Calculated properties

tetragonal LaScGa$_{2}$O$_{6}$ (lanthanum scandium gallium oxide) [P4/mmm] by GGA-PBEsol -> cell volume (Z = 1) 111.7 Å³, volume per atom 11.17 Å³
tetragonal HgBa$_{2}$CuO$_{4}$ (mercury barium copper oxide) [P4/mmm] by r²SCAN -> cell volume (8 atoms) 145.9 Å³
hexagonal NaAgF$_{2}$ (sodium silver fluoride) [P6$_{3}$/mmc] by vdW-DF -> cell volume 119.2 Å³, number of formula units Z 2
orthorhombic In$_{4}$Se$_{3}$ (indium selenide) [Pnnm] by r2SCANh -> cell volume (28 atoms) 802.5 Å³
SrNi [R-3m] by r2SCAN+rVV10 -> cell volume (hexagonal axes, 12 atoms) 337.4 Å³
cubic Zn$_{4}$Se$_{3}$S [Pm-3m] by optB88-vdW -> cell volume 151.9 Å³, number of formula units Z 1
rhombohedral MnBO$_{3}$ [R-3c] by SevenNet-l3i5 (machine-learned potential) -> cell volume (hexagonal axes) 285.3 Å³, number of formula units Z 6, volume per atom 9.509 Å³
trigonal GaAlAs$_{2}$ (gallium aluminum arsenide) [P3m1] by PET-MAD-S 1.6 (machine-learned potential) -> cell volume 91.57 Å³, number of formula units Z 1
In4SnS3 [I4/mmm] by GGA-PBEsol -> cell volume (16 atoms) 367.6 Å³, volume per atom 22.97 Å³
luberoite (Pt$_{5}$Se$_{4}$) by PET-OMat-S (machine-learned potential) -> cell volume (18 atoms) 344.7 Å³
SiGe4C3 [P-43m] by PET-OMat-S (machine-learned potential) -> cell volume 115.8 Å³, number of formula units Z 1
rhombohedral NaSn$_{2}$As$_{2}$ (sodium tin arsenide) [R-3m] by GGA-PBE -> cell volume (hexagonal axes) 402.4 Å³, number of atoms in the cell 15, volume per atom 26.83 Å³